Simulation summary

We ran r2SCAN+U on Bi1 Co1 O6 Te1 (space group P-31c, #163) and found that its unit-cell volume (18 atoms) is 223.4 Å³ and its volume per atom is 12.41 Å³.